Crystal	Symmetry	Functional	Result
SbAsO4	P21/c	DFT (r2SCAN)	electron mass 17° off the c-axis 0.62 m_e; electron effective mass along [010] 0.78 m_e; electron effective mass at 17° from the normal to the bc plane 1.2 m_e
Cs2CeGdS4	P-3m1	r²SCAN+rVV10	in-plane electron effective mass m*ab 0.65 m_e; electron mass parallel to the c-axis 0.63 m_e
lithium cadmium plutonium chloride Li₂CdPuCl₈	P2/m	r²SCAN+rVV10	effective mass of electrons in the [101] direction 2.0 m_e
magnesium gallium telluride MgGa₂Te₄	I4̄2m	r²SCAN+rVV10	in-plane electron effective mass m*ab 0.17 m_e; electron mass parallel to the c-axis 0.21 m_e
ScCuPbSeS₂	Cmcm	DFT (r2SCAN)	electron effective mass along [100] 0.46 m_e; electron effective mass along [010] 0.70 m_e; electron mass parallel to the c-axis 0.81 m_e
thallium magnesium neptunium selenide Tl₃Mg₂NpSe₆	C2/m	r²SCAN+rVV10	electron effective mass at 12° from the normal to the ab plane 1.2 m_e; electron effective mass along [010] 2.0 m_e; electron effective mass at 12° from the a axis 10 m_e
Y2O2(SeO4)	I41/acd	DFT (r2SCAN)	in-plane electron effective mass m*ab 0.90 m_e; electron mass parallel to the c-axis 0.73 m_e
Sb₂O₉S₂	P4₁2₁2	DFT (r2SCAN)	in-plane electron effective mass m*ab 2.4 m_e; electron mass parallel to the c-axis 16 m_e
strontium iron oxide Sr₂FeO₄	P2₁/c	r²SCAN+U	electron effective mass at 8° from the normal to the ab plane 11 m_e; electron effective mass along [010] 49 m_e
In2Te5(I)	Cc	r²SCAN+rVV10	effective electron mass along a* 0.18 m_e; electron mass parallel to the c-axis 0.39 m_e; electron effective mass along [010] 0.98 m_e
descloizite (lead zinc vanadate hydroxide)	-	DFT (r2SCAN)	electron effective mass along [010] 3.3 m_e; electron effective mass along [100] 4.9 m_e; electron mass parallel to the c-axis 19 m_e
FrYMnSe3	Cmcm	r²SCAN+rVV10	electron mass parallel to the c-axis 1.4 m_e; electron effective mass along [100] 1.9 m_e; electron effective mass along [010] 26 m_e